Simulation summary

With SevenNet-0 (machine-learned potential), we obtain for Li2VNbO6 (space group Amm2) a conventional cell volume of 276.0 Å³ and a number of atoms in the cell of 20. Calculations on monoclinic Ba<sub>4</sub>TeSI<sub>2</sub> (space group P2/m) with DFT-HSE06 yield a unit cell volume (8 atoms) of 322.9 Å³. Calculations on 4Hb-tantalum disulfide with optB86b-vdW yield a cell volume (12 atoms) of 228.1 Å³ and a volume per atom of 19.01 Å³. Calculations on trigonal WHfSSe<sub>3</sub> (space group P3m1) with PBE+D3(BJ) yield a unit cell volume of 126.9 Å³ and a number of formula units Z of 1. Calculations on rhombohedral CdHgS<sub>2</sub> (space group R3m) with DFT-PBEsol yield a unit-cell volume (hexagonal axes) of 301.9 Å³ and a number of formula units Z of 3. Calculations on Li4SSe (space group P4/mmm) with DFT-PBEsol yield a cell volume V of 97.63 Å³ and a number of formula units Z of 1. With DFT-r2SCAN, we obtain for Zr3Fe2Ga4 (space group C2/m) a unit cell volume of 306.0 Å³ and a number of atoms in the cell of 18. With r²SCAN+rVV10, we obtain for rhombohedral RbCd<sub>4</sub>As<sub>2</sub>P (space group R-3m) a conventional cell volume (hexagonal axes, Z = 3) of 625.4 Å³ and a volume per atom of 26.06 Å³. With DFT-r2SCAN, we obtain for monoclinic Pb<sub>2</sub>WO<sub>5</sub> (space group C2/m) a unit-cell volume of 564.8 Å³ and a number of atoms in the cell of 32. Calculations on cubic CdZnIn<sub>4</sub>O<sub>8</sub> (space group F-43m) with optB88-vdW yield a cell volume of 782.7 Å³, a number of atoms in the cell of 56 and a volume per atom of 13.98 Å³. With MACE-MPA-0 (machine-learned potential), we obtain for Ca3ZnO4 (space group Cmmm) a unit cell volume of 210.1 Å³ and a number of atoms in the cell of 16. Calculations on Fe4 P12 Sm1 (space group Im-3, no. 204) with DFT-r2SCAN yield a cell volume of 469.9 Å³ and a number of formula units Z of 2. With DFT-PBEsol, we obtain for cubic In<sub>3</sub>Te<sub>4</sub> (space group Fd-3m) a unit-cell volume (56 atoms) of 1881 Å³ and a volume per atom of 33.60 Å³. Calculations on monoclinic Tl<sub>3</sub>InS<sub>3</sub> (space group P2<sub>1</sub>/m) with r²SCAN+rVV10 yield a volume of the unit cell of 371.6 Å³ and a number of atoms in the cell of 14. Calculations on monoclinic Sr<sub>8</sub>Mn<sub>4</sub>Ge<sub>7</sub>SiO<sub>4</sub>S<sub>24</sub> (space group Cm) with DFT-r2SCAN yield a conventional cell volume (96 atoms) of 2256 Å³ and a volume per atom of 23.50 Å³. With r²SCAN+rVV10, we obtain for hexagonal zinc tin nitride (ZnSnN<sub>2</sub>) (space group P-6m2) a cell volume of 58.26 Å³ and a number of atoms in the cell of 4.